First-principles data

PET-OMat-S (machine-learned potential) gives AuAlSeS (No. 2) a unit cell volume (Z = 2) of 168.2 Å³ and a volume per atom of 21.03 Å³.